Computed values

formula	symmetry	system	theory	remark	result
KIr2PtGa4	P4/mmm	-	r2SCAN meta-GGA	-	net magnetic moment 0.00 μB/atom
Ba5Ta2O10	Cmc21	Ba–Ta antisite pair, charge: 0	r2SCAN meta-GGA	Another defect let the crystal relax to a form that is 3 meV per atom lower, so the crystal is unstable at 0 K	energy to exchange two nearby atoms 1.28 eV
NiRhSn4	I4/mcm	-	r2SCAN meta-GGA	-	plasma frequency 4.26 eV; rms Fermi velocity 6.00 ×10⁵ m/s; resistivity times mean free path 17.5 ×10⁻¹⁶ Ω m²; lowest plasma frequency 3.97 eV; highest plasma frequency 4.39 eV; resistivity times mean free path along best axis 16.5 ×10⁻¹⁶ Ω m²
La6Ag2ON	P21/c	-	r²SCAN+rVV10	-	field gradient Vzz (Ag) 1.35 ×10²¹ V/m²; field gradient's asymmetry (Ag) 0.57; field gradient Vzz (O) -0.63 ×10²¹ V/m²; field gradient's asymmetry (O) 0.97; quadrupole coupling size (O) 0.392 MHz; highest NQR line (O) 0.104 MHz